Simulation summary

crystal & symmetry & method & result \\
\hline
Y2CrMoCSi2 & Cm & r2SCAN+rVV10 & unit cell volume 232.4 Å³; number of atoms in the cell 14 \\
Zn3SSe2 & I-4m2 & DFT (PBE) & unit-cell volume (12 atoms) 269.0 Å³ \\
YAuO2 & R-3m & r2SCANh & volume of the unit cell (hexagonal axes) 196.9 Å³; number of formula units Z 3; volume per atom 16.41 Å³ \\
Sc2BN3 & P-3m1 & SevenNet-l3i5 (machine-learned potential) & volume of the conventional unit cell (6 atoms) 56.18 Å³ \\